First-principles data

When Cd5S3Se2 (R3m, #160) is calculated with vdW-DF2, the conventional cell volume (hexagonal axes) is 870.1 Å³ and the number of formula units Z is 3.
We ran r2SCAN on Sc8CoPd2 (C2/m) and found that its conventional cell volume is 450.3 Å³ and its number of formula units Z is 2.
When Hf2GeSiO8 (Pm) is calculated with PET-OMat-S (machine-learned potential), the conventional cell volume is 129.2 Å³ and the number of formula units Z is 1.
When L12 NiPt3 is calculated with SevenNet-0 (machine-learned potential), the conventional cell volume is 58.25 Å³ and the number of formula units Z is 1.
When KSi (P-43n, #218) is calculated with r2SCAN, the conventional cell volume is 2011 Å³ and the number of formula units Z is 32.
When B2 RuAl is calculated with PBEsol, the conventional cell volume is 26.34 Å³ and the number of atoms in the cell is 2.
We ran PBEsol on PbMgSe2 (R-3m, #166) and found that its conventional cell volume (hexagonal axes) is 292.1 Å³ and its number of formula units Z is 3.
When C10H6O6 (C2/c, #15) is calculated with BEEF-vdW, the conventional cell volume (88 atoms) is 964.3 Å³.
When Sc3Pt2Ga3 (P-62m, #189) is calculated with MACE-MPA-0 (machine-learned potential), the conventional cell volume (8 atoms) is 148.7 Å³.
We ran r²SCAN+rVV10 on La2Mg2Te5 (Pmc21, #26) and found that its conventional cell volume is 2438 Å³ and its number of atoms in the cell is 72.
We ran LDA on BaSrAg2Te2F2 (P4mm, #99) and found that its conventional cell volume is 176.0 Å³ and its number of atoms in the cell is 8.
We ran WC on CsLaS2 (R3m, #160) and found that its conventional cell volume (hexagonal axes, Z = 3) is 380.6 Å³.
We ran PBE on MgZnGe2O6 (R3, #146) and found that its conventional cell volume (hexagonal axes, 30 atoms) is 310.9 Å³.
We ran r²SCAN+SOC on NbV2Mo (P4/mmm) and found that its conventional cell volume is 59.91 Å³, its number of atoms in the cell is 4 and its volume per atom is 14.98 Å³.
When Ca2PbTiO6 (Pmn21, #31) is calculated with PBEsol, the conventional cell volume (40 atoms) is 490.4 Å³ and the volume per atom is 12.26 Å³.
We ran PET-OMat-S (machine-learned potential) on Ag2CoSb (Fm-3m, #225) (remark: not the ground state) and found that its conventional cell volume (Z = 4) is 293.4 Å³ and its volume per atom is 18.34 Å³.